## Mg4Co2Pd5Sb4 in P-42m, double counting: fixed, bands: r2scan, kelvin: 600
r²SCAN+DMFT at 600 K with a fixed double counting results
magnetic ions' share of the states at the poorer edge of the gap by DMFT, taken as 0 if there is no gap or a wide band sets it: 0.00 %

## Ti3NbAl2 in P-3m1, trigonal
r²SCAN+DMFT at 600 K with a fixed double counting results
magnetic ions' share of the states at the poorer edge of the gap by DMFT, taken as 0 if there is no gap or a wide band sets it: 0.00 %

## Mn4Co3 in I4/mmm, tetragonal, double counting: fixed, bands: pbesol, kelvin: 600
PBEsol+DMFT at 600 K with a fixed double counting results
magnetic ions' share of the states at the poorer edge of the gap by DMFT, taken as 0 if there is no gap or a wide band sets it: 0.00 %
mean lasting moment of the Mn atoms by DMFT: 3.20 μB

## Y2Fe4SnGe3 in Amm2, orthorhombic, double counting: fixed, bands: pbesol, kelvin: 600
PBEsol+DMFT at 600 K with a fixed double counting results
magnetic ions' share of the states at the poorer edge of the gap by DMFT, taken as 0 if there is no gap or a wide band sets it: 0.00 %